Computed values

- rhombohedral barium strontium tungsten oxide (Ba2SrWO6) (R-3, #148), small electron polaron: r2SCAN trapping energy 0.29 eV, level below conduction band 1.21 eV, distortion energy 0.92 eV